DFT results

- tetragonal indium aluminum fluoride In2AlF5 (I4mm): r2SCAN+rVV10 volume of the conventional unit cell 298.2 Å³, number of formula units Z 2
- orthorhombic barium zirconium oxide BaZrO3 (Cmmm): MACE-MPA-0 (machine-learned potential) volume of the conventional unit cell 317.9 Å³, number of formula units Z 4
- monoclinic palladium rhodium selenide PdRh3Se8 (C2/m): r2SCAN+rVV10 volume of the conventional unit cell 468.2 Å³, number of atoms in the cell 24
- Pd3AgCu2 (P-3m1): HSEsol+SOC volume of the conventional unit cell (6 atoms) 83.57 Å³, volume per atom 13.93 Å³
- trigonal Zn4S2SeTe (P3m1): MACE-MPA-0 (machine-learned potential) volume of the conventional unit cell (8 atoms) 186.1 Å³, volume per atom 23.26 Å³
- tetragonal yttrium scandium gallium oxide Y2Sc2Ga2O (I4/mmm): r2SCAN volume of the conventional unit cell 284.1 Å³, number of formula units Z 2
- B11 TiAg (P4/nmm): vdW-DF-cx volume of the conventional unit cell (4 atoms) 66.76 Å³, volume per atom 16.69 Å³
- orthorhombic Ba3SrCa2Mg2 intermetallic (Immm): r2SCAN volume of the conventional unit cell 746.8 Å³, number of formula units Z 2